DFT results

Crystal	Space group	Method	Remark	Magnetic moment [μB per formula unit]
HfZrIrGe	Pmmn	PBE	-	0.00
Fe6CoIr	No. 65	r2SCAN	-	19.33
Zr3Co3Ge2As	No. 189	r2SCAN	-	0.00
Ca2Au6Ge3	R-3c	r2SCAN	-	0.00
Mg2TiS4	No. 35	HSE06	-	0.00
MnCo7	P4/mmm	r2SCAN+rVV10	another spin order may be lower	16.23
thortveitite-type Mn2V2O7	-	r2SCAN+U	-	10.00
La8NbV7O32	No. 1	HSE06	-	0.00
Zr4CrCN4	No. 44	r2SCAN	another spin order may be lower	2.45
Al2MoO6	No. 136	r2SCAN+rVV10	-	0.00
RbY2SbS5	No. 143	r2SCAN+rVV10	-	0.00
CaHfO3	No. 161	r2SCAN	-	0.00